{"formula": "NdRuSi", "sg": "P4/nmm", "xc": "r2SCAN meta-GGA", "dip position in the reflection spectrum [nm]": 640, "dip reflectivity R_dip [%]": 40}
{"formula": "Sr2ZnGa3", "sg": "Fmmm", "xc": "r2SCAN meta-GGA", "dip position in the reflection spectrum [nm]": 470, "dip reflectivity R_dip [%]": 22}
{"formula": "LaMgPdCu", "sg": "R3m", "xc": "r2SCAN meta-GGA", "dip position in the reflection spectrum [nm]": 460, "dip reflectivity R_dip [%]": 42}
{"formula": "Sc2HfRh3Si3", "sg": "Amm2", "xc": "r2SCAN meta-GGA", "dip position in the reflection spectrum [nm]": 490, "dip reflectivity R_dip [%]": 45}